Simulation summary

C7H8CuN4S2 (P-1) by r2SCAN+rVV10 → hole mass (at 7° from [110]) 20 m_e, hole mass (at 4° from the normal to the ab plane) 49 m_e
Nb3C (Immm) by r2SCAN+rVV10 → calculated band gap 0.00 eV
CaIr3Si2 (P6/mmm) by DFT-r2SCAN → interband ε2 (0.5 eV) 22, interband ε2 (0.75 eV) 19, interband ε2 (1 eV) 31, interband ε2 (1.25 eV) 20, interband ε2 (1.5 eV) 13, interband ε2 (2 eV) 9.8
LiCu2ZnTe4 (I-42m) by r2SCAN+rVV10, for the best-conducting or the mean polarisation → energy of the lowest plasmon for the best-conducting or the mean polarisation 2.17 eV
CuAgAl (P2/m), (103) slab by DFT-r2SCAN → surface energy 0.96 J/m²
ScPd5As (P4/mmm), Al substituting for As, 1 in 4 by optB88-vdW → density of states within about 0.4 eV of the Fermi level 0.217 states/eV per atom
zirconium nitride (100) [Fm-3m] with a SrSn (111) [Cmcm] overlayer by r2SCAN+rVV10 → work of separation 1.01 J/m², shortest distance across 2.83 Å, contact potential 1.24 eV
Y4Cu5Zn3 (Pm) by DFT-r2SCAN → states at the Fermi level 0.64 per eV per atom